According to r2SCAN, La1 Nb1 O12 P2 S1 [Cc, no. 9] has a bulk over shear modulus of 2.44, a longitudinal sound speed of 5.49 km/s, a transverse sound speed of 2.82 km/s, a mean sound speed of 3.16 km/s, a Debye temperature of 375 K and a minimum lattice thermal conductivity of 0.98 W/(m K).

According to r2SCAN+rVV10, C<sub>8</sub>H<sub>8</sub>Cd<sub>2</sub>N<sub>16</sub> [P2<sub>1</sub>/c, no. 14] has a hole mass (along b) of 9.3 m_e and a hole mass (at 9° from the normal to the bc plane) of 19 m_e.

According to r2SCAN, Co1 In2 La6 Pt1 [P-1, no. 2] has a mean Bader charge (La) of 1.19 e, a mean Bader charge (Co) of -1.57 e, a mean Bader charge (Pt) of -1.79 e and a mean Bader charge (In) of -1.88 e.

At the PBEsol level, ordered BaLaAgSe<sub>0.5</sub>S<sub>2.5</sub> [Cm, no. 8] shows a shear modulus (Hill average) of 23.80 GPa, a Young's modulus (Hill average) of 62.14 GPa, a Poisson's ratio (Hill average) of 0.306, a longitudinal speed of sound in a polycrystal of 3.977 km/s and a transverse speed of sound in a polycrystal of 2.104 km/s.

At the r2SCAN level, Bi2 Ti6 V1 [P-62m, no. 189] shows a net magnetic moment of 0.0 μB per atom.

According to r2SCAN, Fe1 Mn1 Ta4 [P4/nmm, no. 129] has a volume of 16 Å³ per atom.

According to r2SCAN, Ga1 Hf4 N2 Sn1 [P-6m2, no. 187] has a field gradient Vzz (Ga) of -14.6 ×10²¹ V/m², a field gradient's asymmetry (Ga) of 0.00, a quadrupole coupling size (Ga) of 60.5 MHz, a highest NQR line (Ga) of 30.3 MHz, a field gradient Vzz (Sn) of -23.6 ×10²¹ V/m² and a field gradient's asymmetry (Sn) of 0.00.

According to r2SCAN, As1 Cu1 O4 Pb1 [P-1, no. 2] has a calculated band gap of 2.2 eV.

According to r2SCAN, Mo1 P1 Rh1 [P-62m, no. 189] has a mean Bader charge (Mo) of 0.88 e, a mean Bader charge (Rh) of -0.39 e and a mean Bader charge (P) of -0.49 e.

According to r2SCAN, the Ca1 O5 Si1 Tc1(100) surface [C2/c, no. 15] has a surface ionization energy of 5.1 eV.

At the r2SCAN level, the F5 Na1 O1 Y2(105) surface [I-4m2, no. 119] shows a surface energy of 0.7 J/m².

According to r2SCAN+rVV10, Ba6 I3 P2 Rh1 [C2/m, no. 12] has an energy above hull of 0.0 meV/atom, a cohesive energy of 4.02 eV/atom, a density of 4.89 g/cm³ and a formation energy with spin-orbit coupling of -1.463 eV/atom.